DFT results

The (101) facet of CuYOTe [P4/nmm] (Te-terminated, with CuO beneath, from the bulk band edges) was studied in HSE06, where its surface electron affinity equals 3.09 eV.